Calculated properties

r²SCAN+U gives WK2F7 (P1, no. 1) (remark: the magnetic order is undecided) a largest atom-resolved magnetic moment of 0.47 Bohr magnetons, a saturation magnetic polarisation J_s of 0.07 T and a FM stabilisation energy against the most favourable competing order of 0.0 meV per magnetic atom.
r²SCAN+rVV10 predicts that EuB2OF6 (P1, no. 1) (remark: the magnetic order is undecided) has a largest atom-resolved magnetic moment of 6.81 Bohr magnetons, a saturation magnetic polarisation J_s of 0.75 T and a FM stabilisation energy against the most favourable competing order of 0.0 meV per magnetic atom.
r²SCAN gives ScUO4 (C2/c) (remark: the magnetic order is undecided) a largest atom-resolved magnetic moment of 0.87 Bohr magnetons, a saturation magnetic polarisation J_s of 0.16 T and a FM stabilisation energy against the most favourable competing order of 0.0 meV per magnetic atom.
r²SCAN+rVV10 gives Mn6Sb2Se3 (R3m, no. 160) a largest atom-resolved magnetic moment of 4.37 Bohr magnetons, a saturation magnetic polarisation J_s of 0.01 T, an absolute value of the spin polarization at E_F of 6 % and a FM stabilisation energy against the most favourable competing order of -122 meV per magnetic atom.
r²SCANh gives CrBaS2 (P4/nmm, no. 129) a largest atom-resolved magnetic moment of 3.34 Bohr magnetons, a saturation magnetic polarisation J_s of 0.00 T and a FM stabilisation energy against the most favourable competing order of -3 meV per magnetic atom.
r²SCAN gives LiPt3 (P-6m2) (remark: the magnetic order is undecided) a largest atom-resolved magnetic moment of 0.12 Bohr magnetons, a saturation magnetic polarisation J_s of 0.00 T, an absolute value of the spin polarization at E_F of 0.0 % and a FM stabilisation energy against the most favourable competing order of -0.9 meV per magnetic atom.
r²SCAN gives Co2AgSeCl3 (R-3m, no. 166) (remark: the magnetic order is undecided) a largest atom-resolved magnetic moment of 2.58 Bohr magnetons and a saturation magnetic polarisation J_s of 0.00 T.
r²SCAN+U gives Mn7O12 (P-1, no. 2) a largest atom-resolved magnetic moment of 4.02 Bohr magnetons, a saturation magnetic polarisation J_s of 0.00 T and a FM stabilisation energy against the most favourable competing order of -10.2 meV per magnetic atom.
GGA-PBE gives Al3CoLi6 (Pmm2, no. 25) a largest atom-resolved magnetic moment of 0.62 Bohr magnetons, a saturation magnetic polarisation J_s of 0.04 T, an absolute value of the spin polarization at E_F of 7 % and a FM stabilisation energy against the most favourable competing order of 0.0 meV per magnetic atom.
r²SCAN+rVV10 gives HfNpC2 (Fm-3m, no. 225) a largest atom-resolved magnetic moment of 2.35 Bohr magnetons, a saturation magnetic polarisation J_s of 0.50 T, an absolute value of the spin polarization at E_F of 35 % and a FM stabilisation energy against the most favourable competing order of 104 meV per magnetic atom.
r²SCAN predicts that VMnBO4 (Pnma, no. 62) (remark: the magnetic order is undecided) has a largest atom-resolved magnetic moment of 4.09 Bohr magnetons, a saturation magnetic polarisation J_s of 0.00 T and a FM stabilisation energy against the most favourable competing order of -35 meV per magnetic atom.
GGA-PBE gives UTiTe3 (Cmcm) a largest atom-resolved magnetic moment of 2.53 Bohr magnetons, a saturation magnetic polarisation J_s of 0.31 T, an absolute value of the spin polarization at E_F of 87 % and a FM stabilisation energy against the most favourable competing order of 13.9 meV per magnetic atom.
r²SCAN gives Sn2Pd2Eu (P4/nmm, no. 129) a largest atom-resolved magnetic moment of 6.86 Bohr magnetons, a saturation magnetic polarisation J_s of 0.00 T, an absolute value of the spin polarization at E_F of 0.0 % and a FM stabilisation energy against the most favourable competing order of -5 meV per magnetic atom.
r²SCAN predicts that AgCaF4 (I4/mcm) has a largest atom-resolved magnetic moment of 0.58 Bohr magnetons, a saturation magnetic polarisation J_s of 0.00 T and a FM stabilisation energy against the most favourable competing order of -4 meV per magnetic atom.
r²SCAN+U predicts that V2O3F (Imma, no. 74) has a largest atom-resolved magnetic moment of 1.47 Bohr magnetons, a saturation magnetic polarisation J_s of 0.55 T and a FM stabilisation energy against the most favourable competing order of 12 meV per magnetic atom.
r²SCAN gives K4Cu3O6 (C2/m) a largest atom-resolved magnetic moment of 0.29 Bohr magnetons, a saturation magnetic polarisation J_s of 0.05 T, an absolute value of the spin polarization at E_F of 100 % and a FM stabilisation energy against the most favourable competing order of 0.0 meV per magnetic atom.
r²SCAN+U predicts that MnB2O4 (Pc, no. 7) has a largest atom-resolved magnetic moment of 4.14 Bohr magnetons, a saturation magnetic polarisation J_s of 0.00 T and a FM stabilisation energy against the most favourable competing order of -14.5 meV per magnetic atom.
r²SCAN+U gives Na3Fe4O7 (P1) a largest atom-resolved magnetic moment of 3.69 Bohr magnetons, a saturation magnetic polarisation J_s of 0.00 T and a FM stabilisation energy against the most favourable competing order of -226 meV per magnetic atom.
r²SCAN predicts that ordered Zr0.5Ti0.5B (Amm2, no. 38) (remark: the magnetic order is undecided) has a largest atom-resolved magnetic moment of 0.09 Bohr magnetons, a saturation magnetic polarisation J_s of 0.05 T, an absolute value of the spin polarization at E_F of 18 % and a FM stabilisation energy against the most favourable competing order of 1 meV per magnetic atom.
r²SCAN+U predicts that MnReO4 (P-1) has a largest atom-resolved magnetic moment of 4.04 Bohr magnetons, a saturation magnetic polarisation J_s of 0.00 T and a FM stabilisation energy against the most favourable competing order of -43.4 meV per magnetic atom.
GGA-PBE gives Ir3Co2La (P6/mmm, no. 191) a largest atom-resolved magnetic moment of 1.35 Bohr magnetons, a saturation magnetic polarisation J_s of 0.00 T, an absolute value of the spin polarization at E_F of 0.0 % and a FM stabilisation energy against the most favourable competing order of -31 meV per magnetic atom.
r²SCAN+D4 predicts that α-CuI2O6 (remark: the magnetic order is undecided) has a largest atom-resolved magnetic moment of 0.70 Bohr magnetons, a saturation magnetic polarisation J_s of 0.09 T and a FM stabilisation energy against the most favourable competing order of 0.0 meV per magnetic atom.
r²SCAN predicts that gamma-AlTi (remark: the magnetic order is undecided) has a largest atom-resolved magnetic moment of 0.36 Bohr magnetons, a saturation magnetic polarisation J_s of 0.00 T, an absolute value of the spin polarization at E_F of 0.0 % and a FM stabilisation energy against the most favourable competing order of -1 meV per magnetic atom.
r²SCAN+rVV10 predicts that WCoSi (Pnma) has a largest atom-resolved magnetic moment of 0.29 Bohr magnetons, a saturation magnetic polarisation J_s of 0.00 T, an absolute value of the spin polarization at E_F of 0.0 % and a FM stabilisation energy against the most favourable competing order of -1 meV per magnetic atom.